According to r²SCAN, CdInGaTe4 (space group I-4) has a volume of the unit cell (14 atoms) of 480.5 Å³.

According to rigid-ion Morse (force field), Mg2NiO3 (space group P-3m1) has a volume of the unit cell (6 atoms) of 56.48 Å³.